First-principles data

| crystal | space group | functional | unit cell volume (Z = 4) [Å³] | volume per atom [Å³] |
|---|---|---|---|---|
| Hf2Pt3 | Fmmm | MACE-MPA-0 (machine-learned potential) | 356.3 | 17.82 |